Simulation summary

Q: What does Ziman's formula (on r2SCAN's electron-phonon coupling, with PBEsol's spin-orbit correction) give for CsAu2In3 [R-3m] (spin-orbit: if heavy)?
A: The rise of the phonon-limited resistivity with temperature at 300 K in r2SCAN, with any correction for spin-orbit coupling is 0.341 % per K.